| compound | symmetry | method | remark | electronic heat capacity coefficient γ [mJ/(mol K²)] |
|---|---|---|---|---|
| NaTlFe<sub>2</sub>S<sub>4</sub> | Cm, no. 8 | PBEsol+DMFT | not the ground state | 20.624 |
| TaCo<sub>2</sub>P<sub>2</sub> | P-3m1, no. 164 | PBEsol+DMFT | - | 7.070 |